First-principles data

[rigid-ion Morse (force field)] LiAlSn2O6 (R3): unit-cell volume (hexagonal axes, 30 atoms) = 316.6 Å³, volume per atom = 10.55 Å³
[revTPSS] LaSnO2Br (I4mm): unit-cell volume = 202.1 Å³, number of atoms in the cell = 10
[CHGNet 0.3.0 (machine-learned potential)] TiB (Pnma): unit-cell volume = 85.78 Å³, number of formula units Z = 4, volume per atom = 10.72 Å³
[PW91] rock-salt MgSe (Fm-3m): unit-cell volume = 166.7 Å³, number of atoms in the cell = 8
[DFT (r2SCAN)] U2RuN2 (I4/mmm): unit-cell volume (Z = 2) = 146.9 Å³
[BEEF-vdW] HfPtPdCu (I-4m2): unit-cell volume = 127.4 Å³, number of atoms in the cell = 8
[DFT (PBE)] CaAl2ZrO6 (R32): unit-cell volume (hexagonal axes) = 303.6 Å³, number of atoms in the cell = 30
[DFT (PBE)] Ti2CoAl (P4/mmm): unit-cell volume = 58.76 Å³, number of atoms in the cell = 4
[DFT (r2SCAN)] SrLaBi (I4/mmm): unit-cell volume = 441.2 Å³, number of atoms in the cell = 12
[DFT (PBEsol)] Sc3PtCu2 (P4/mmm): unit-cell volume (6 atoms) = 100.9 Å³, volume per atom = 16.82 Å³
[DFT (r2SCAN)] A15 Nb3Si (Pm-3n): unit-cell volume (Z = 2) = 132.5 Å³
[DFT (r2SCAN)] RbHf2TaN4 (P63mc): unit-cell volume (Z = 2) = 211.7 Å³
[DFT (PBEsol)] CdGa2S4 (P-42m): unit-cell volume = 155.1 Å³, number of formula units Z = 1
[DFT (r2SCAN)] ScCr2Zn (Pmma): unit-cell volume = 253.4 Å³, number of formula units Z = 4
[EAM (force field)] AuPd3 (Pmm2): unit-cell volume = 61.40 Å³, number of formula units Z = 1
[r2SCAN+rVV10] Sb3Te7 (P1): unit-cell volume = 2146 Å³, number of formula units Z = 6
[revTPSS] In3GaS6 (R3): unit-cell volume (hexagonal axes) = 639.4 Å³, number of formula units Z = 3
[DFT (LDA)] In5GaN3As3 (Cm): unit-cell volume (Z = 2) = 477.2 Å³, volume per atom = 19.88 Å³
[r2SCAN+rVV10] CsTa3S6 (P-62m): unit-cell volume = 254.3 Å³, number of formula units Z = 1
[DFT (r2SCAN)] ScHfAu2 (Fm-3m): unit-cell volume = 309.9 Å³, number of atoms in the cell = 16, volume per atom = 19.37 Å³
[DFT (PBEsol)] LaMn2Li3 (P6/mmm) (remark: not the ground state): unit-cell volume = 112.1 Å³, number of atoms in the cell = 6
[hybrid DFT (HSE06)] PdPt7S8 (P-4): unit-cell volume (16 atoms) = 273.6 Å³, volume per atom = 17.10 Å³
[PET-MAD-S 1.6 (machine-learned potential)] Lu2InSe (R-3m): unit-cell volume (hexagonal axes, Z = 3) = 292.9 Å³, volume per atom = 24.41 Å³
[DFT (PBE)] Pb4Al2TaNbO12 (I4/mmm): unit-cell volume = 502.0 Å³, number of formula units Z = 2
[r2SCAN+rVV10] YTi6Cl16 (Pnnm): unit-cell volume = 997.7 Å³, number of atoms in the cell = 46
[r2SCAN+rVV10] SrRh2Bi2 (P4/nmm): unit-cell volume = 237.7 Å³, number of atoms in the cell = 10
[DFT (r2SCAN)] Zn4SSeTe2 (P3m1): unit-cell volume (16 atoms) = 396.4 Å³
[hybrid DFT (HSE06)] MgIr2Sn2 (P4/nmm): unit-cell volume = 202.0 Å³, number of formula units Z = 2
[r2SCAN+U+rVV10] perovskite KNiF3 (Pm-3m): unit-cell volume (Z = 1) = 63.85 Å³
[DFT (PBEsol)] FeSi-type PdAl: unit-cell volume = 114.2 Å³, number of formula units Z = 4
[optB86b-vdW] RbCa(OH)3 (R3): unit-cell volume (hexagonal axes) = 307.4 Å³, number of atoms in the cell = 24
[r2SCAN+rVV10] Zn3Be2O5 (Pna21): unit-cell volume = 376.8 Å³, number of atoms in the cell = 40